{"formula": "Ca₄SnS₅", "sg": "I4/mmm", "xc": "HSE06", "net magnetisation [μB per formula unit]": 0.00}
{"formula": "pyrochlore La₂Hf₂O₇", "xc": "r2SCAN+rVV10", "total magnetic moment [μB/formula unit]": 0.00}
{"formula": "BaLaFe₈", "sg": "I4/mmm", "xc": "r2SCAN", "total magnetic moment [μB/formula unit]": 20.57}
{"formula": "Ce₃Cu₃Sb₄", "sg": "I4̄3d", "xc": "r2SCAN", "remark": "the magnetic order is undecided", "net magnetic moment [μB per formula unit]": 0.00}
{"formula": "NiGeO3", "sg": "P21/c", "xc": "r2SCAN+U", "total magnetic moment [μB/formula unit]": 0.00}
{"formula": "GeO", "sg": "Pca2₁", "xc": "r2SCAN+D4", "net magnetisation [μB per formula unit]": 0.00}
{"formula": "YBi2O4Cl", "sg": "P4/mmm", "xc": "r2SCAN", "net magnetisation [μB per formula unit]": 0.00}
{"formula": "LiSr4CuO4(CO3)2", "sg": "Amm2", "xc": "r2SCAN+rVV10", "magnetic moment per formula unit [μB]": 0.00}
{"formula": "BaLa2PtO5", "sg": "P4/mbm", "xc": "PBE", "magnetic moment [μB/formula unit]": 0.00}
{"formula": "SrPH", "sg": "R3m", "xc": "r2SCAN", "total magnetic moment [μB/formula unit]": 0.00}
{"formula": "YAuTe₂", "sg": "P3m1", "xc": "r2SCAN", "total magnetic moment [μB per formula unit]": 0.00}
{"formula": "SmNi₂Si₂", "sg": "I4/mmm", "xc": "r2SCAN+SOC", "remark": "other calculations of this phase find no net moment", "net moment per formula unit [μB]": 5.88}